Sr$_{2}$YGaTe$_{5}$ (Cmc2$_{1}$), (0 1 0) surface plane, outermost layer YTe, subsurface Te
functional: r2SCAN+rVV10
calculated surface gap: 0.59 eV